Boltzmann equation in r2SCAN gives LaNiO6RuSr [Pc, monoclinic] (remark: without scattering by spins) an anisotropy factor κ_lat(max)/κ_lat(min) at T = 300 K from the BTE with the r2SCAN meta-GGA of 1.16, a 300 K lattice thermal conductivity (LTC) in the lowest-κ direction from r2SCAN Boltzmann transport calculations of 3.61 W m⁻¹ K⁻¹ and a mean phonon thermal conductivity at 300 K calculated with the r2SCAN functional of 3.96 W m⁻¹ K⁻¹.